Simulation summary

- rhombohedral MgCa2N (space group R-3m): r²SCAN CIELAB lightness 77, a* 7, CIE 1976 b* coordinate 15, metric chroma C*ab 16
- tetragonal GaCu4Y2Ge3 (space group P-4m2): r²SCAN CIELAB lightness 77, a* -1, CIE 1976 b* coordinate 2, metric chroma C*ab 2
- tetragonal ZnNi6Co (space group P4/mmm): r²SCAN CIELAB lightness 86, a* -1, CIE 1976 b* coordinate 3, metric chroma C*ab 3
- orthorhombic BiAu3La (space group Cmcm): r²SCAN CIELAB lightness 81, a* -1, CIE 1976 b* coordinate 7, metric chroma C*ab 7
- orthorhombic RhV2Ta (space group Ama2): r²SCAN CIELAB lightness 87, a* -2, CIE 1976 b* coordinate 6, metric chroma C*ab 7
- orthorhombic Al9Zn4Y11 (space group Cmmm): r²SCAN CIELAB lightness 79, a* 2, CIE 1976 b* coordinate 0.00, metric chroma C*ab 2
- cubic Sn6Rh7Y4 (space group Im-3m): r²SCAN CIELAB lightness 77, a* 6, CIE 1976 b* coordinate 1, metric chroma C*ab 6
- rhombohedral PtTi3C (space group R-3c): r²SCAN CIELAB lightness 73, a* -2, CIE 1976 b* coordinate -2, metric chroma C*ab 2
- orthorhombic Hf2YN3 (space group Immm): r²SCAN CIELAB lightness 95, a* -12, CIE 1976 b* coordinate 38, metric chroma C*ab 40
- monoclinic PdCa2Si2 (space group C2/m): r²SCAN CIELAB lightness 70, a* -1, CIE 1976 b* coordinate -2, metric chroma C*ab 2
- hexagonal CuNi3 (space group P6_3/mmc): r²SCAN CIELAB lightness 85, a* -1, CIE 1976 b* coordinate 4, metric chroma C*ab 4
- tetragonal Pt4Rh4Nb (space group I4/mmm): r²SCAN CIELAB lightness 86, a* -1, CIE 1976 b* coordinate -1, metric chroma C*ab 1
- tetragonal Pd2RhTi (space group P4/mmm): r²SCAN CIELAB lightness 86, a* -4, CIE 1976 b* coordinate 3, metric chroma C*ab 5
- monoclinic AlCu2Mg3La2 (space group Cm): r²SCAN CIELAB lightness 85, a* -2, CIE 1976 b* coordinate 0.00, metric chroma C*ab 2
- tetragonal Ag6Ca2P5 (space group I4/mmm): r²SCAN CIELAB lightness 66, a* -1, CIE 1976 b* coordinate -4, metric chroma C*ab 4
- monoclinic InNb2Ta3 (space group C2/m): r²SCAN CIELAB lightness 79, a* 1, CIE 1976 b* coordinate 7, metric chroma C*ab 7
- tetragonal Ni5TiSb (space group P4/mmm): r²SCAN CIELAB lightness 85, a* 1, CIE 1976 b* coordinate 4, metric chroma C*ab 4
- Y6Ni2Pt (space group Immm): r²SCAN CIELAB lightness 80, a* -1, CIE 1976 b* coordinate 4, metric chroma C*ab 4
- orthorhombic SnGaCa2 (space group Amm2): r²SCAN CIELAB lightness 73, a* 6, CIE 1976 b* coordinate -3, metric chroma C*ab 7
- tetragonal GaMg2Y (space group P4/mmm): r²SCAN CIELAB lightness 82, a* -3, CIE 1976 b* coordinate 1, metric chroma C*ab 4
- rhombohedral In4AuPd2Rh (space group R-3m): r²SCAN CIELAB lightness 76, a* 5, CIE 1976 b* coordinate 4, metric chroma C*ab 7
- hexagonal Al3PdHf2 (space group P6_3/mmc): r²SCAN CIELAB lightness 77, a* -2, CIE 1976 b* coordinate 5, metric chroma C*ab 5
- Y6C3Cl5 (space group C2/m): r²SCAN CIELAB lightness 54, a* 2, CIE 1976 b* coordinate 7, metric chroma C*ab 7
- SrNiAsH (space group P4/nmm): r²SCAN CIELAB lightness 60, a* 1, CIE 1976 b* coordinate 5, metric chroma C*ab 5
- cubic ZnAgCuMg (space group F-43m): r²SCAN CIELAB lightness 78, a* 30, CIE 1976 b* coordinate -1, metric chroma C*ab 30
- tetragonal AgCrY2C (space group P4/mmm): r²SCAN CIELAB lightness 70, a* 1, CIE 1976 b* coordinate -3, metric chroma C*ab 3
- hexagonal In3Cu3Mg2 (space group P6_3/mcm): r²SCAN CIELAB lightness 91, a* -2, CIE 1976 b* coordinate -2, metric chroma C*ab 3
- H2ICl2 (space group C2/c): r2SCAN+rVV10 CIELAB lightness 30, a* 8, CIE 1976 b* coordinate -12, metric chroma C*ab 15
- monoclinic ZrAg3Br2Cl6 (space group C2/m): r2SCAN+rVV10 CIELAB lightness 42, a* -3, CIE 1976 b* coordinate -9, metric chroma C*ab 10
- rhombohedral Zr3O2 (space group R-3c): r²SCAN CIELAB lightness 75, a* 2, CIE 1976 b* coordinate 3, metric chroma C*ab 4
- YbCuAl (space group P-62m): r²SCAN CIELAB lightness 79, a* 2, CIE 1976 b* coordinate 4, metric chroma C*ab 5
- monoclinic Ir2B3 (space group C2/m): r²SCAN CIELAB lightness 73, a* 0.00, CIE 1976 b* coordinate 2, metric chroma C*ab 2